Computed values

Compound; Space group; Theory; Result
Dy11Ni4In9; Cmmm, No. 65; r2SCAN; "mean atoms-in-molecules (AIM) basin volume for Dy 18.6 Å3; mean atoms-in-molecules (AIM) basin volume for Ni 20.6 Å3; mean atoms-in-molecules (AIM) basin volume for In 30.2 Å3"
Sc3Zn4Ga4; Immm; r2SCAN; "mean atoms-in-molecules (AIM) basin volume for Sc 12.1 Å3; mean atoms-in-molecules (AIM) basin volume for Zn 17.1 Å3; mean atoms-in-molecules (AIM) basin volume for Ga 20.4 Å3"
HfSnMoO6; P42nm, No. 102; r2SCAN; "mean atoms-in-molecules (AIM) basin volume for Hf 10.0 Å3; mean atoms-in-molecules (AIM) basin volume for Sn 10.0 Å3; mean atoms-in-molecules (AIM) basin volume for Mo 10.7 Å3; mean atoms-in-molecules (AIM) basin volume for O 13.0 Å3"
Cs2BaHgBr6; P21/c, No. 14; r²SCAN+rVV10; "mean atoms-in-molecules (AIM) basin volume for Cs 40.3 Å3; mean atoms-in-molecules (AIM) basin volume for Ba 27.6 Å3; mean atoms-in-molecules (AIM) basin volume for Hg 20.9 Å3; mean atoms-in-molecules (AIM) basin volume for Br 42.4 Å3"
Mn4InGaC2; P-6m2, No. 187; r2SCAN; "mean atoms-in-molecules (AIM) basin volume for Mn 10.1 Å3; mean atoms-in-molecules (AIM) basin volume for In 19.8 Å3; mean atoms-in-molecules (AIM) basin volume for Ga 16.9 Å3; mean atoms-in-molecules (AIM) basin volume for C 9.8 Å3"
BaTeSe4; C2/c, No. 15; r²SCAN+rVV10; "mean atoms-in-molecules (AIM) basin volume for Ba 28.6 Å3; mean atoms-in-molecules (AIM) basin volume for Te 35.2 Å3; mean atoms-in-molecules (AIM) basin volume for Se 30.6 Å3"
rubidium nickel tribromide; P63/mmc, No. 194; r²SCAN+U+rVV10; "mean atoms-in-molecules (AIM) basin volume for Rb 28.7 Å3; mean atoms-in-molecules (AIM) basin volume for Ni 10.9 Å3; mean atoms-in-molecules (AIM) basin volume for Br 34.1 Å3"
CaRh6GeAs3; P-6m2; r2SCAN; "mean atoms-in-molecules (AIM) basin volume for Ca 12.4 Å3; mean atoms-in-molecules (AIM) basin volume for Rh 16.2 Å3; mean atoms-in-molecules (AIM) basin volume for Ge 11.6 Å3; mean atoms-in-molecules (AIM) basin volume for As 16.2 Å3"
HfRuGe2; Pbam, No. 55; r2SCAN; "mean atoms-in-molecules (AIM) basin volume for Hf 13.9 Å3; mean atoms-in-molecules (AIM) basin volume for Ru 17.0 Å3; mean atoms-in-molecules (AIM) basin volume for Ge 16.8 Å3"
Cs2KPmCl6; P21/c; r²SCAN+rVV10; "mean atoms-in-molecules (AIM) basin volume for Cs 40.2 Å3; mean atoms-in-molecules (AIM) basin volume for K 20.1 Å3; mean atoms-in-molecules (AIM) basin volume for Pm 17.6 Å3; mean atoms-in-molecules (AIM) basin volume for Cl 37.4 Å3"
Y12Cu5Al; Immm, No. 71; r2SCAN; "mean atoms-in-molecules (AIM) basin volume for Y 22.4 Å3; mean atoms-in-molecules (AIM) basin volume for Cu 29.6 Å3; mean atoms-in-molecules (AIM) basin volume for Al 45.5 Å3"
Tl2Fe3S4; Ibam, No. 72; r2SCAN; "mean atoms-in-molecules (AIM) basin volume for Tl 27.8 Å3; mean atoms-in-molecules (AIM) basin volume for Fe 12.1 Å3; mean atoms-in-molecules (AIM) basin volume for S 25.6 Å3"
Ca3SnSi2O9; P21/c; r2SCAN; "mean atoms-in-molecules (AIM) basin volume for Ca 12.0 Å3; mean atoms-in-molecules (AIM) basin volume for Sn 10.2 Å3; mean atoms-in-molecules (AIM) basin volume for Si 2.8 Å3; mean atoms-in-molecules (AIM) basin volume for O 15.6 Å3"
CaCuZn3; Cmcm, No. 63; r2SCAN; "mean atoms-in-molecules (AIM) basin volume for Ca 14.2 Å3; mean atoms-in-molecules (AIM) basin volume for Cu 19.4 Å3; mean atoms-in-molecules (AIM) basin volume for Zn 18.7 Å3"
NaMn2AsO6; R3, No. 146; r²SCAN+U; "mean atoms-in-molecules (AIM) basin volume for Na 7.2 Å3; mean atoms-in-molecules (AIM) basin volume for Mn 8.5 Å3; mean atoms-in-molecules (AIM) basin volume for As 6.0 Å3; mean atoms-in-molecules (AIM) basin volume for O 12.6 Å3"
CaLaPdAu; Amm2; r2SCAN; "mean atoms-in-molecules (AIM) basin volume for Ca 14.6 Å3; mean atoms-in-molecules (AIM) basin volume for La 23.8 Å3; mean atoms-in-molecules (AIM) basin volume for Pd 30.1 Å3; mean atoms-in-molecules (AIM) basin volume for Au 33.4 Å3"